Q: What does PET-OMat-S (machine-learned potential) give for PtCoO₂ delafossite (+3% biaxial strain parallel to (10-10))?
A: The cell volume per atom is 10.9 A^3/atom.

Q: What does HSE06 give for TaPd₂ (Cmcm) (+1.6% (001) biaxial strain, out-of-plane dimension fixed) (remark: doubtful)?
A: The electronic density of states near the Fermi level (within about 0.2 eV) is 0.325 states/eV per atom, the strain energy is 12.92 meV/atom and the avg. in-plane stress (+ = tension) is 7.890 GPa.

Q: What does HISS give for the Sn₅S₆ (110) surface (C2/m) (11.8 Å thick layer) (remark: doubtful: the cells may differ in a second way, such as a distortion that only some of them made, so their differences needn't come from the stated change)?
A: The calculated minimum vertical band gap is 1.815 eV.

Task: estimate the r2SCAN result for TmCo₂Si₂ (I4/mmm).
Answer: principal EFG component Vzz at the Co site -3.46 ×10²¹ V/m², electric field gradient asymmetry η at the cobalt nucleus 0.00, absolute value of the nuclear quadrupole coupling constant of cobalt 35.2 MHz, highest Co NQR frequency 7.54 MHz, principal EFG component Vzz at the Si site 1.72 ×10²¹ V/m² and electric field gradient asymmetry η at the silicon nucleus 0.00

Q: What does r2SCAN give for BaSrZnN2 (I4mm)?
A: The stiffness matrix element C11 is 103 GPa, the stiffness matrix element C12 is 29.9 GPa, the stiffness matrix element C13 is 43.4 GPa, the stiffness matrix element C33 is 147 GPa, the stiffness matrix element C44 is 17.9 GPa and the stiffness matrix element C66 is 41.3 GPa.

Task: estimate the r2SCAN result for Ni₄ZnSn (C2/m).
Answer: cell volume per atom 12.3 A^3/atom

Q: What does r2SCAN give for Er₂O₂Se (P-3m1) (at 300 kelvin)?
A: The median mean free path of heat-carrying phonons is 43 nm, the median speed of heat-carrying phonons is 2.3 km/s and the median lifetime of the phonons responsible for heat conduction is 20 ps.

Q: What does r²SCAN+U+rVV10 give for Tl₂VI₄Br₂ (C2/m)?
A: The electron effective mass m* is 3.00 m_0.

Q: What does HSEsol give for RbAgCl₃ (I4/mmm)?
A: The calculated band gap is 0.00 eV.

Task: estimate the rMGGAC result for Ni₅GeS₂ (I4/mmm).
Answer: electronic density of states near the Fermi level (within about 0.2 eV) 0.633 states/eV per atom

Task: estimate the HISS result for MgHfIrRh (F-43m).
Answer: calculated band gap 0.00 eV

Task: estimate the r²SCAN+rVV10 result for CrP₂Se₆ (R3).
Answer: magnetic moment per atom 0.22 μ_B/atom